First-principles data

Lu₂O₂(O₂) in #12, vacant O site, Wyck. 4i, x/a = 0.4, y/b = 0, z/c = 0.55 by DD-RSH-CAM → transition level above valence band (-3/-4) 4.81 eV, transition level below conduction band (-3/-4) 2.73 eV
NdBi2O4I in P4/mmm, N on O's site by r²SCAN with HSE06 band edges (remark: 4f levels left out) → transition level above valence band (0/-1) 0.99 eV, transition level below conduction band (0/-1) 1.05 eV
NbS₃ in #14, P incorporated on the S sublattice, 4e Wyckoff site, (x, y, z) = (0.13, 0.07, 0.92) by DD-RSH-CAM → transition level above valence band (+1/0) 0.46 eV, transition level below conduction band (+1/0) 0.66 eV, transition level above valence band (0/-1) 0.94 eV, transition level below conduction band (0/-1) 0.18 eV
melt-quenched amorphous AlHfO (atomic ratio Al:Hf:O = 25:12.5:62.5), C at an interstitial site, site average by r2SCAN (remark: the same calculation in HSE06 failed its lab check; a learned potential made the glass) → transition level above valence band (-2/-3) 3.65 eV, transition level above valence band (-3/-4) 2.92 eV, transition level above valence band (+4/+2) 1.57 eV, transition level above valence band (+2/0) 2.73 eV, transition level above valence band (+1/-1) 2.71 eV, transition level above valence band (0/-2) 2.84 eV
HgZnS2 in Pmn21, interstitial Hg by r²SCAN with HSE06 band edges (remark: further charges may be stable) → transition level above valence band (+2/0) 1.31 eV, transition level below conduction band (+2/0) 0.18 eV
K₆Si₂O₇ in #14, Ba incorporated on the K sublattice, 4e Wyckoff site, (x, y, z) = (0.29, 0.53, 0.05) by HSE06 → transition level above valence band (+1/0) 5.11 eV, transition level below conduction band (+1/0) 0.14 eV
Rb₂SrThS₄ in #10, La incorporated on the Sr sublattice by r²SCAN+rVV10 with HSE06 band edges (remark: further charges may be stable) → transition level above valence band (+1/0) 2.89 eV, transition level below conduction band (+1/0) 0.32 eV
Sn₂TeSe₆ in #12, F incorporated on the Se sublattice, Wyck. 4i, x/a = 0.17, y/b = 0, z/c = 0.09 by r²SCAN+rVV10 with HSE06 band edges (remark: further charges may be stable) → transition level above valence band (+1/0) 0.58 eV, transition level below conduction band (+1/0) 0.01 eV
ilmenite MgSnO₃, Mn incorporated on the Sn sublattice by r²SCAN with HSE06 band edges → transition level above valence band (+2/+1) 0.36 eV, transition level below conduction band (+2/+1) 4.15 eV, transition level above valence band (+1/0) 0.91 eV, transition level below conduction band (+1/0) 3.61 eV, transition level above valence band (0/-1) 3.79 eV, transition level below conduction band (0/-1) 0.73 eV
theta-Al₂O₃ in #12, vacant Al site paired with Ga incorporated on the Al sublattice by PBE0 (remark: Ga_Al–v_Al(-3) may not be converged) → transition level above valence band (-2/-3) 2.81 eV
wurtzite BeSe, Mn incorporated on the Be sublattice by HSE06 → transition level above valence band (0/-1) 3.93 eV, transition level below conduction band (0/-1) 0.19 eV
SrSi₆N₈ in #44, vacant N site, Wyckoff position 4c at (0.21, 0, 0.56) by r²SCAN with HSE06 band edges (remark: further charges may be stable) → transition level above valence band (-1/-2) 4.22 eV, transition level below conduction band (-1/-2) 0.23 eV
Ga3AlSb4 in P-43m, Ga vacancy by r²SCAN+rVV10 with HSE06 band edges (remark: further charges may be stable) → transition level above valence band (-1/-2) 0.31 eV, transition level below conduction band (-1/-2) 0.75 eV, transition level above valence band (-2/-3) 0.49 eV, transition level below conduction band (-2/-3) 0.58 eV
Ca₂V₂O₇ in #12, Ni incorporated on the vanadium sublattice by r²SCAN with HSE06 band edges → transition level above valence band (-1/-2) 2.60 eV, transition level below conduction band (-1/-2) 2.17 eV, transition level above valence band (-2/-3) 4.51 eV, transition level below conduction band (-2/-3) 0.26 eV
Ba₂Y₂O₅ in #12, native Y interstitial by DD-RSH-CAM → transition level above valence band (+3/+2) 5.10 eV, transition level below conduction band (+3/+2) 0.62 eV
B1 LiH, native Li interstitial by DD-RSH-CAM → transition level above valence band (+1/0) 5.07 eV, transition level below conduction band (+1/0) 0.02 eV